Simulation summary

1. CuSr$_2$LiN$_2$ (C2/m): r2SCAN+rVV10 magnetic moment per formula unit 0.00 μB
2. PtVSi (F$\bar{4}$3m): DFT (LDA) (remark: another spin order may be lower) net magnetic moment 0.96 μB per formula unit
3. HfNbGe (Pnma): DFT (r2SCAN) total spin moment per formula unit 0.00 μB
4. CrZnN$_2$ (Pna2$_1$): DFT (r2SCAN) net magnetic moment 2.0 μB/formula unit